r2SCAN predicts that Cu8Au3 [C2/m, no. 12] has a mean Bader charge (Cu) of 0.21 e and a mean Bader charge (Au) of -0.56 e.
r2SCAN+U+rVV10 gives CrWF7 [C2/c, no. 15] a largest atomic moment of 2.39 μB, a magnetisation of 0.00 T and a lead of parallel spins over the best other order of -5 meV per magnetic atom.